According to DFT-r2SCAN, Y2AgAl [Fm-3m] has an ε″ (interband, 0.5 eV) of 55, an ε″ (interband, 0.75 eV) of 34, an ε″ (interband, 1 eV) of 17, an ε″ (interband, 1.25 eV) of 23, an ε″ (interband, 1.5 eV) of 24 and an ε″ (interband, 2 eV) of 14.
At the AM05 level, TaRuNiCu [Pmmm, no. 47] shows a cell volume per atom of 13.0 Å^3/atom.
According to r²SCAN shifted to the HSE06 gap + SOC, silver bismuth tungstate (AgBiW2O8) [C2/m, no. 12] has an absorption threshold for vertical transitions at α = 1 μm⁻¹ of 3.58 eV, a calculated optical absorption onset relative to Eg of 0.16 eV, an absorption threshold for vertical transitions at α = 10 μm⁻¹ of 4.24 eV, a direct-transition absorption coefficient α(589 nm) of 0.00 per μm and an ideal solar cell efficiency for a 0.5 μm thick absorber with direct absorption only of 0.9 %.
According to DFT-r2SCAN, aluminum oxide (Al2O3) [R-3, no. 148] has a Pugh ratio (K/G) of 1.49, a longitudinal wave velocity of 10.2 km/s, a transverse acoustic velocity of 6.09 km/s, a Debye velocity of 6.74 km/s, a ΘD of 968 K and a κ_min of 2.9 W m-1 K-1. As measured, Al2O3 (corundum, R-3c) has a longitudinal speed of sound of 11 km/s (mean value for mineral). As measured, Al2O3 (sapphire, R-3c) has a Debye temperature of 980 K (approximate, synthetic sapphire). As measured, Al2O3 (α, R-3c) has a transverse speed of sound of 6.43 km/s (isotropic average).
At the DFT-r2SCAN level, La5O4F7 [C2, no. 5] (remark: has imaginary modes) shows a wavenumber of the most imaginary phonon mode of -42 1/cm, a highest phonon frequency ω_max of 532 1/cm and a maximum longitudinal phonon frequency at the Gamma point of 532 1/cm.
According to r²SCAN with HSE06 band edges, F on O's site in La2Zr2O7 [C2/m] (site 2c at 0 0 0.5) (remark: further charges may be stable) has a no. of unpaired e⁻ (charge +1) of 0.00, a no. of unpaired e⁻ (charge 0) of 1 and a no. of unpaired e⁻ (charge -1) of 0.00.
According to r²SCAN+rVV10, C10H13NO [P1, no. 1] has a Bader partial charge averaged over C sites of 0.13 e, a Bader partial charge averaged over H sites of 0.10 e, a Bader partial charge averaged over O sites of -1.27 e and a Bader partial charge averaged over N sites of -1.35 e.
At the DFT-r2SCAN level, Ni12Pt3Al [P4/mmm, no. 123] shows a mean Bader atomic volume of nickel of 11.0 Å^3, a mean Bader atomic volume of platinum of 16.6 Å^3 and a mean Bader atomic volume of aluminum of 5.2 Å^3.
At the r²SCAN+rVV10 with HSE06 band edges level, MgF2(100) (P4_2/mnm) covered by CaCrO4(100) (I4_1/amd) shows a valence band offset Ev(CaCrO4) − Ev(MgF2) of 2.22 eV and a conduction band offset Ec(CaCrO4) − Ec(MgF2) of -3.85 eV.
According to SevenNet-0 (machine-learned potential), K3RbCdAs2 [R3m, no. 160] has a formation energy from the elements of -0.42 eV/atom.
According to r²SCAN+rVV10, glassy Sb–Te–Se (23 at.% Sb, 39 at.% Te and 38 at.% Se) (remark: a learned potential made the glass) has a mean Born effective charge (BEC) on antimony atoms of 3.57 e, a mean Born effective charge (BEC) on selenium atoms of -2.18 e and a mean Born effective charge (BEC) on tellurium atoms of 0.02 e.
According to r²SCAN+rVV10, a two-dimensional crystal of Ni2SnTe2 (bilayer, 180° twist, Te on top of Sn) has a work function φ of 5.06 eV.